First-principles data

trigonal BaBe2V2O8 (space group P-3, #147) by r2SCAN+rVV10 => net magnetic moment 0.00 μB per formula unit
Ir4GaGe3 (space group R3) by r2SCAN+rVV10 => net magnetic moment 0.00 μB per formula unit
CuNpTe2 (space group P21/c) by DFT (r2SCAN) => net magnetic moment 4.0 μB per formula unit
trigonal MnGa2S4 (space group P-3m1, #164) by TASK (remark: not the ground state) => net magnetic moment 5.00 μB per formula unit
tetragonal RuSn2 (space group I4/mcm, #140) by r2SCAN+rVV10 => net magnetic moment 0.00 μB per formula unit
L10 NiFe (space group P4/mmm) by DFT (r2SCAN) => net magnetic moment 3.55 μB per formula unit
cubic Ba2Pt (space group Fm-3m, #225) by r2SCAN+rVV10 => net magnetic moment 0.00 μB per formula unit
tetragonal MnFe2F6 (space group P42/mnm, #136) by r2SCAN+U => net magnetic moment 0.00 μB per formula unit
cubic SrBi3 (space group Pm-3n, #223) by DFT-PBE => net magnetic moment 0.00 μB per formula unit
monoclinic K2Mn2O3 (space group P21/c, #14) by DFT (r2SCAN) => net magnetic moment 0.00 μB per formula unit
orthorhombic Th2RuSi3 (space group Fmmm, #69) by DFT-PBE => net magnetic moment 0.00 μB per formula unit
triclinic Tm13In2 (space group P-1, #2) by r2SCAN+rVV10 (remark: 4f moments left out; the magnetic order is undecided) => net magnetic moment 0.00 μB per formula unit